{"compound": "Zn₄Te₃Se", "space_group": "P4̄3m", "system": "substitutional F impurity at the Se site (F_Se)", "method": "r2SCAN+rVV10 with HSE06 band edges", "(−/+) thermodynamic transition level above the valence band edge [eV]": 1.38, "(−/+) thermodynamic transition level below the conduction band edge [eV]": 0.71}
{"compound": "Y₃Ge₂", "space_group": "P4/mbm", "system": "(100) facet, film thickness 3.8 Å", "method": "r²SCAN", "theoretical band gap [eV]": 0.00}
{"compound": "SnMgSeTe", "space_group": "P63mc", "method": "PBEsol", "formation energy from the elements [eV/atom]": -0.60}
{"compound": "Ac₂CuP₂O", "space_group": "C2/m", "method": "r²SCAN", "actinium 6d occupation number per atom": 1.6, "barycentre of the filled part of the Ac 6d band referenced to the valence band edge Ev [eV]": -3.53, "actinium 5f occupation number per atom": 0.5, "barycentre of the filled part of the Ac 5f band referenced to the valence band edge Ev [eV]": -3.30, "copper 3d occupation number per atom": 9.7, "barycentre of the filled part of the Cu 3d band referenced to the valence band edge Ev [eV]": -3.24}
{"compound": "InSbS", "space_group": "C2/m", "system": "at 600 K", "method": "r2SCAN+rVV10", "cubic anharmonic force as a percentage of the harmonic force at classical thermal displacements": 26, "four-phonon percentage of the total scattering rate of heat-carrying phonons": 18, "tunnelling contribution as a percentage of thermal conductivity": 4}
{"compound": "MoPtSe₂Te₂", "space_group": "Cm", "method": "r2SCAN+rVV10", "mass density [g/cm³]": 8.245, "mean NN distance [Å]": 2.552, "a [Å]": 13.93, "lattice parameter b [Å]": 3.619, "lattice constant c [Å]": 6.300, "conventional-cell β [degrees]": 116.7}
{"compound": "Pd7Au3Zn2", "space_group": "Fmmm", "method": "r²SCAN", "total DOS at the Fermi energy calculated with SOC [per eV per atom]": 0.56}
{"compound": "Tb₂SeS₂", "space_group": "Pnma", "system": "temperature: 300", "method": "r²SCAN", "highest principal lattice thermal conductivity (LTC) at 300 K from an r2SCAN phonon BTE calculation [W/m·K]": 4.47, "average lattice thermal conductivity κL at 300 K without isotope scattering (Boltzmann transport equation, r2SCAN) [W/m·K]": 3.41, "4ph scattering rate Γ_4ph normalised by the total rate for heat-carrying modes at 300 K (BTE with r2SCAN force constants) [%]": 4.9, "Λ50 at 300 K (phonon BTE, r2SCAN) [nm]": 24.1, "κ_lat along the a axis at 300 K from the phonon Boltzmann equation in r2SCAN [W/m·K]": 2.93, "κph(300 K) parallel to b from the Peierls–Boltzmann equation at the r²SCAN level [W/m·K]": 4.47}